Compound  Space group  Theory  Compression modulus [GPa]
VMnCoGa  F-43m  r2SCAN  89
InSbSe3  Pnma  r²SCAN+rVV10  30
Lu3Zr2N4  P-3m1  PET-OMAD-S (machine-learned potential)  178
Lu2O2(O2)  C2/m  r2SCAN  174